Calculated properties

crystal & symmetry & theory & depth of the polar well [meV per atom] & barrier to reversing the polarisation [meV per atom] \\
\hline
GaAlO3 & Pna2_1 & r2SCAN+rVV10, an upper bound & 89.3 & 193.2 \\